According to PBEsol, TaSiAs in P4/nmm, tetragonal has a cell volume of 95.25 Å³, a number of atoms in the cell of 6 and a volume per atom of 15.87 Å³.

At the r²SCAN level, ScTaPt2Sn2 in Pmn21 shows a unit cell volume of 249.2 Å³ and a number of formula units Z of 2.

According to rVV10, AgGaP2Se6 in C2 has a unit cell volume (Z = 2) of 493.8 Å³.

At the HSE06 level, LaMnFeSi2 in I-4m2 shows a unit cell volume (Z = 2) of 186.4 Å³.

At the optB88-vdW level, K5NaO2Po in P4/mmm shows a unit cell volume (9 atoms) of 286.6 Å³ and a volume per atom of 31.85 Å³.

At the PET-OMAD-S (machine-learned potential) level, Sn₄AsP₃ in Pm-3m, cubic shows a volume of the conventional unit cell (8 atoms) of 172.2 Å³ and a volume per atom of 21.53 Å³.

At the vdW-DF3-opt2 level, NbTa3 in P42/mmc shows a unit cell volume of 146.0 Å³, a number of formula units Z of 2 and a volume per atom of 18.25 Å³.

At the PBE level, indium(II) telluride in I4/mcm, tetragonal shows a unit cell volume (Z = 8) of 538.1 Å³ and a volume per atom of 33.63 Å³.

At the PBE0 level, tetragonal magnesium difluoride shows a cell volume of 65.76 Å³, a number of atoms in the cell of 6 and a volume per atom of 10.96 Å³.

According to r²SCAN, CaGeSeO6 in P-31c has a unit-cell volume (Z = 2) of 208.8 Å³.

According to PBE+D3(BJ), MoSe3 in P4/ncc has a conventional cell volume (Z = 4) of 434.3 Å³.

At the PET-OMat-S (machine-learned potential) level, tantalum(V) oxide in Pmm2, orthorhombic shows a unit cell volume of 179.0 Å³ and a number of formula units Z of 2.

At the CHGNet 0.3.0 (machine-learned potential) level, ScInO₃ in R3c, rhombohedral shows a conventional cell volume (hexagonal axes) of 377.8 Å³ and a number of formula units Z of 6.

According to r2SCAN+rVV10, Ca₅Sb₂Te₂ in Cmce, orthorhombic has a conventional cell volume (36 atoms) of 1119 Å³.

At the r2SCANh level, HgTi₁₅O₃₂ in P-1, triclinic shows a unit-cell volume (Z = 1) of 509.8 Å³.

According to HSE06, Ba6In2ON in Fm-3m has a unit cell volume (40 atoms) of 1366 Å³.

According to r²SCAN, Zn₆O₅F₂ in I-4m2, tetragonal has a cell volume V (Z = 2) of 311.2 Å³.

According to optB88-vdW, NiAs-type NiTe in P63/mmc has a volume of the conventional unit cell of 75.18 Å³ and a number of atoms in the cell of 4.

At the r²SCAN level, ZrNbN in P4/nmm, tetragonal shows a volume of the unit cell of 86.74 Å³, a number of formula units Z of 2 and a volume per atom of 14.46 Å³.

According to r²SCAN, Mg₂GeTe₄ in I-42m, tetragonal has a unit-cell volume (14 atoms) of 493.9 Å³ and a volume per atom of 35.28 Å³.

At the EAM (force field) level, PtNi₂Co₃ in P4/mmm, tetragonal shows a unit cell volume (Z = 1) of 69.61 Å³.

At the HSE06 level, WPd3Rh5 in Imm2 shows a cell volume (Z = 2) of 252.8 Å³ and a volume per atom of 14.05 Å³.

According to PBE, rock-salt LaSe in Fm-3m has a unit cell volume of 227.6 Å³ and a number of atoms in the cell of 8.

At the r2SCAN+rVV10 level, HgTlIn₂P₄ in I-42m, tetragonal shows a cell volume (16 atoms) of 409.9 Å³ and a volume per atom of 25.62 Å³.

According to r²SCAN, Ag2IrWO6 in P-1 has a conventional cell volume (80 atoms) of 1094 Å³ and a volume per atom of 13.67 Å³.

According to PET-OMat-S (machine-learned potential), ScZrAg₄ in P4/mmm, tetragonal has a volume of the conventional unit cell (Z = 1) of 114.6 Å³ and a volume per atom of 19.09 Å³.

According to r2SCAN+U+rVV10, Cu(NO3)2 in P-1 has a unit cell volume of 93.96 Å³, a number of atoms in the cell of 9 and a volume per atom of 10.44 Å³.

At the LDA level, Mg₂ScPd₂ in C2/m, monoclinic shows a unit-cell volume (10 atoms) of 167.1 Å³.

According to r²SCAN, ZnHf₂O₅ in Cc, monoclinic has a unit cell volume (Z = 4) of 401.0 Å³.

According to r2SCAN+U, K₂CuNiO₄ in Pmn2₁, orthorhombic has a conventional cell volume (Z = 2) of 275.8 Å³.

According to rVV10, 1T-niobium(IV) selenide has a volume of the unit cell (3 atoms) of 68.05 Å³.

According to PBEsol, Fe2Pt3Cu2 in C2/m has a unit cell volume of 184.0 Å³ and a number of formula units Z of 2.